Simulation summary

crystal	symmetry	case	method	remark	result	experiment
CoO$_{2}$	C2/m	-	r2SCAN+U+rVV10	-	band-gap shift per unit pressure -31.5 meV/GPa; calculated dE_g/d ln V 1.50 eV; calculated volume deformation potential of the minimum direct band gap 0.71 eV; volume dependence of the magnetic moment, ∂ln m/∂ln V 0.25; bulk modulus 47.6 GPa	-
Tl2CaO2	P-3m1	-	r²SCAN	-	E$_{form}$ -1.7 eV per atom	-
GaPtMnCr	F$\bar{4}$3m	-	r2SCAN with spin–orbit coupling	-	Mn orbital moment for magnetization along the a axis 0.019 μ_B; Pt orbital moment for magnetization along the a axis 0.021 μ_B	-
Y4CoTe	Pnma	-	r²SCAN	-	electronic density of states at the Fermi level N(E$_{F}$) 0.49 per eV per atom	-
NbGeO4	I-4	on the lattice of VGeO4	HSE	-	calculated energy gap 0.0 eV	-
CoMnTaTi	P4mm	-	r²SCAN	-	resistivity × MFP, worst axis 13.1 ×10⁻¹⁶ Ω m²; spin polarisation of the current 32 %	-
Cd$_{2}$PbO$_{4}$	Pbam	-	r²SCAN	-	electron effective mass m* 0.15 mₑ	Cd2PbO4 (amorphous): electron mass 0.3 m_e
Zr$_{2}$CP	P6$_{3}$/mmc	-	r²SCAN	-	Zr–C nearest-neighbor distance 2.37 angstrom; Zr–P nearest-neighbor distance 2.67 angstrom	-
TlSb$_{4}$F$_{13}$	I$\bar{4}$	-	r²SCAN	-	elastic stiffness C11 32.0 GPa; elastic stiffness C12 12.3 GPa; elastic stiffness C13 16.5 GPa; elastic stiffness C33 49.6 GPa; elastic stiffness C44 10.4 GPa; elastic stiffness C66 7.8 GPa	-
GaCeSe$_{2}$	P2$_{1}$/m	-	r²SCAN	-	E$_{form}$ -1.5 eV per atom	-
GaCu$_{2}$BS$_{4}$	I$\bar{4}$	n-type carriers	r2SCAN with spin–orbit coupling	-	(PF/τ)_max (300 K) 14 ×10¹⁰ W/(m K² s); (PF/τ)_max (600 K) 41 ×10¹⁰ W/(m K² s); (PF/τ)_max (900 K) 65 ×10¹⁰ W/(m K² s)	-
GaNb$_{3}$Si	Cmmm	-	r²SCAN	-	electric field gradient (EFG) V$_{zz}$ at gallium nuclei -3.68 ×10²¹ V/m²; EFG asymmetry parameter η at the Ga site 0.44; size of the Ga NMR quadrupolar coupling C$_{Q}$ 15.2 MHz; frequency of the uppermost Ga NQR line 7.84 MHz; electric field gradient (EFG) V$_{zz}$ at silicon nuclei 1.26 ×10²¹ V/m²; EFG asymmetry parameter η at the Si site 0.78	-
Ho3Ni6Al2	Im-3m	-	r²SCAN	-	Ni–Al nearest-neighbor distance 2.44 angstrom; Ho–Ni nearest-neighbor distance 2.75 angstrom	-
Ta$_{2}$CN	P3m1	(0001) plane strained biaxially by -3%, remaining dimensions unchanged	DFT-LDA	-	calculated energy gap 0.0 eV	-
V$_{2}$PdF$_{12}$	P$\bar{1}$	-	r2SCAN+U+rVV10	-	E$_{exf}$ per unit area 15.8 meV/Å²	-
YMn2AlC	Cmcm	-	GGA-PBEsol	-	bulk elastic modulus 138 GPa	-
Al$_{4}$GaPd$_{3}$Ca$_{2}$	P$\bar{4}$m2	-	r²SCAN	-	elastic stiffness C11 111 GPa; elastic stiffness C12 60.6 GPa; elastic stiffness C13 80.8 GPa; elastic stiffness C33 123 GPa; elastic stiffness C44 24.9 GPa; elastic stiffness C66 25.1 GPa	-
Co$_{2}$ZnF$_{6}$	P$\bar{3}$1m	-	r2SCAN+U	without LO-TO splitting	ω$_{max}$(Γ) 493 cm⁻¹	-
Bi2MnTiO6	R3	-	r2SCAN+U	-	E above hull 22 meV per atom; density ρ 7.77 g/cc; DFT+SOC formation energy -1.993 eV per atom	-
Cu3Al	Pmmn	(001) surface	r²SCAN	-	surface energy per unit area 1.4 J m⁻²	-
Bi$_{2}$Au$_{3}$K$_{2}$Fr	R$\bar{3}$m	-	r2SCAN+rVV10 shifted to the HSE06 gap	-	n$_{∞}$ 3.34; optical dielectric constant 11.2; index of refraction n for 589 nm light 4.25; Δn(λ → ∞) 0.193; optical birefringence at 589 nm 0.372; photon energy at which the direct absorption coefficient reaches 1 μm⁻¹ 1.39 eV	-
AgCu$_{3}$Ba$_{2}$O$_{4}$	C2/m	under uniaxial strain of +2% in the [010] direction	r²SCAN	-	volume per atom 17 A^3/atom	-
Sc8C3NS3	R-3m	neutral S interstitial, 30-atom cell	r²SCAN	-	electronic density of states near the Fermi level (within about 0.4 eV) 0.223 states/eV per atom	-
ScY$_{2}$Mg$_{3}$	P4/mmm	-	HISS+SOC	-	calculated energy gap 0.0 eV	-
Ca$_{4}$Te$_{2}$SeS	P2/m	free holes	HSE06 with spin–orbit coupling	-	Seebeck coefficient α for a doping density of 1e+18/cm³ at room temperature 386 μV K⁻¹; Seebeck coefficient α for a doping density of 1e+19/cm³ at room temperature 199 μV K⁻¹; Seebeck coefficient α for a doping density of 1e+20/cm³ at room temperature 68 μV K⁻¹; Seebeck coefficient α for a doping density of 1e+21/cm³ at room temperature 28 μV K⁻¹	-
BaB2C2	P4/mbm	-	r²SCAN	-	λ$_{dip}$ (reflectance) 420 nm; reflectivity at the dip wavelength 20 %	-
HfTiSe4	C2/m	sheet, 2 layers	r2SCAN+D3(BJ)	-	energy of cleavage 0.4 J m⁻²	-
Cs12Ir3MoF28	Immm	-	r²SCAN	-	calculated energy gap 0.0 eV	-
Ag$_{6}$MgY	C2/m	-	r²SCAN	-	interband part of Im ε(ω) at a photon energy of 3 eV 7.1; interband part of Im ε(ω) at a photon energy of 5 eV 4.5	-
Ba4GaSn	P-1	-	r²SCAN	-	elastic stiffness C24 0.1 GPa; elastic stiffness C25 -0.1 GPa; elastic stiffness C26 -4.0 GPa; elastic stiffness C34 3.8 GPa; elastic stiffness C35 -0.8 GPa; elastic stiffness C36 3.3 GPa	-
Au$_{7}$Cu	Fm$\bar{3}$m	-	r²SCAN	-	electronic density of states N(E$_{F}$) with SO coupling 0.27 per eV per atom	-
AgLaBaS$_{3}$	Pnma	temp. 300 K	r2SCAN+rVV10	-	median speed of the phonons responsible for heat conduction along the easiest heat-flow direction 1.5 km/s; median τ of heat-carrying phonons along the κ$_{max}$ direction 9.0 ps	-